Simulation summary

CsHfCl14 (P1, triclinic); r²SCAN+rVV10; electron occupation of the 5p subshell per cesium atom: 6.0; occupied Cs 5p band center relative to the valence band maximum: -6.21 eV; electron occupation of the 5d subshell per hafnium atom: 2.4; electron occupation of the 3p subshell per chlorine atom: 5.1; occupied Cl 3p band center relative to the valence band maximum: -2.04 eV
Y3Zn11 (Immm, orthorhombic); r²SCAN; single-axis rms displacement u_rms (Y, 298 K): 0.088 angstrom; single-axis rms displacement u_rms (Zn, 298 K): 0.101 angstrom